1. LiNiGa2 (space group Fm-3m): DFT (PBEsol) cell volume V (16 atoms) 200.4 Å³
2. CaAuAs (space group P63mc): PET-OMAD-S (machine-learned potential) unit cell volume (6 atoms) 130.7 Å³
3. La3NOS2 (space group C2/m): r2SCAN meta-GGA volume of the conventional unit cell (28 atoms) 647.3 Å³
4. hP12-WB2 (space group P63/mmc): r2SCAN meta-GGA unit cell volume (Z = 4) 109.6 Å³, volume per atom 9.130 Å³
5. alpha-gallium nitride: HSE06 hybrid DFT cell volume V (4 atoms) 45.48 Å³, volume per atom 11.37 Å³
6. Fe2PdS4 (space group P21/c): r2SCAN+rVV10 unit-cell volume (14 atoms) 287.0 Å³, volume per atom 20.50 Å³
7. rock salt lanthanum antimonide: DFT (PBE) unit cell volume 280.7 Å³, number of atoms in the cell 8, volume per atom 35.08 Å³
8. Au2CdGeTe4 (space group I-42m): PET-MAD-S 1.6 (machine-learned potential) unit cell volume 505.9 Å³, number of atoms in the cell 16
9. cubic CsO4Cl: MACE-MPA-0+D3(BJ) (machine-learned potential) unit cell volume 505.2 Å³, number of formula units Z 4, volume per atom 21.05 Å³
10. AgTe2S (space group Cm): PET-MAD-S 1.6 (machine-learned potential) cell volume V (Z = 2) 214.2 Å³
11. Sn5GeN8 (space group Pm): DFT (PBEsol) volume of the unit cell 218.8 Å³, number of formula units Z 1
12. OsSe2Cl12 (space group Fdd2): r2SCAN+rVV10 unit-cell volume 3007 Å³, number of atoms in the cell 120
13. CsHg(CO3)2 (space group C2/c): r2SCAN meta-GGA unit cell volume (Z = 4) 687.2 Å³, volume per atom 17.18 Å³
14. Cs3RbF4 (space group Pm-3m): PET-MAD-S 1.6 (machine-learned potential) volume of the conventional unit cell 209.2 Å³, number of formula units Z 1
15. Ca2MnPd5Cu2 (space group P4/mbm): r2SCAN meta-GGA unit cell volume 337.2 Å³, number of formula units Z 2
16. LaRu2Ge2 (space group I4/mmm): r2SCAN meta-GGA unit cell volume (Z = 2) 188.2 Å³
17. ScNbO4 (scandium niobate) (space group P-421m): r2SCAN meta-GGA unit-cell volume 142.3 Å³, number of formula units Z 2
18. SrCaIr4Ge4 (space group Cmmm): HISS unit-cell volume (20 atoms) 362.4 Å³
19. H4SnNCl3 (space group R3): HSE06 hybrid DFT conventional cell volume (hexagonal axes, Z = 3) 559.7 Å³
20. Li5SbO5 (space group C2/m): HSE06 hybrid DFT unit-cell volume 212.3 Å³, number of formula units Z 2, volume per atom 9.652 Å³
21. Cd4ZnS4Se (space group Imm2): Stillinger-Weber (force field) volume of the conventional unit cell 484.8 Å³, number of atoms in the cell 20
22. Pt3In (space group P63/mmc): PET-MAD-S 1.6 (machine-learned potential) cell volume V (Z = 2) 130.5 Å³
23. RuCoPbO6 (space group P-31c): r2SCAN meta-GGA unit cell volume (Z = 2) 215.5 Å³, volume per atom 11.97 Å³
24. Ag2HgSiSe2S2 (space group C2): r2SCAN+rVV10 volume of the unit cell (16 atoms) 373.1 Å³
25. Cr3W3Os2S8 (space group P1): MACE-MPA-0 (machine-learned potential) unit cell volume 238.1 Å³, number of atoms in the cell 16
26. BeTiO3 (beryllium titanate) (space group R3c): r2SCAN meta-GGA volume of the unit cell (hexagonal axes) 272.1 Å³, number of formula units Z 6
27. Mg2B2C (space group C2/m): r2SCAN meta-GGA cell volume V 132.0 Å³, number of formula units Z 2, volume per atom 13.20 Å³
28. cubic lanthanum trihydride: SCAN cell volume (Z = 4) 171.7 Å³
29. alpha-polonium: r2SCAN+rVV10 unit cell volume 36.47 Å³, number of atoms in the cell 1
30. ScAgSn (space group Amm2): SOGGA unit cell volume (6 atoms) 120.6 Å³, volume per atom 20.09 Å³
31. RuRh2 (space group P-3m1): r2SCAN meta-GGA volume of the conventional unit cell 40.96 Å³, number of atoms in the cell 3
32. LaNiZnGe2 (space group P4/nmm): r2SCAN meta-GGA unit cell volume 181.9 Å³, number of formula units Z 2